Calculated properties

When Ni on Cu's site in Cu2InAlSe4 in I-4 (site 2a at 0 0 0) is calculated with r2SCAN with HSE06 band edges, the zero-phonon line energy E_ZPL for capture of a hole by the defect with charge 0 is 0.79 eV, the reorganisation energy λ for hole capture by a centre of charge 0 is 0.10 eV, the PL band maximum ħω_max for radiative capture of a VBM hole in charge state 0 is 0.69 eV and the PL band width W(300 K) for hole capture by the 0 state is 0.17 eV. When TlRuO4 in P2/c, #13 is calculated with DFT-HSE06, the magnetic moment is 0.00 μB/atom.